Computed values

Within r²SCAN+U, tungsten oxide (W3O8) (space group P2_1, No. 4) is found to have a density of 6.09 g/cm³ and an energy above competing phases of 94 meV/atom.
Within r²SCAN+U, cobalt tantalum oxide (Co4Ta2O9) (space group P-3c1, No. 165) is found to have an elastic constant (C11) of 285 GPa, an elastic constant (C12) of 150 GPa, an elastic constant (C13) of 119 GPa, an elastic constant (C33) of 272 GPa, an elastic constant (C44) of 46.3 GPa and an elastic constant (C14) of 9.4 GPa.